Simulation summary

At the r²SCAN+rVV10 level, Co(0001) on SrMoO4(001) (scheelite structure) shows a spacing of 1.54 Å.

According to HSE, Li4LaBi2 (space group P42/mnm) has a theoretical band gap of 0.00 eV.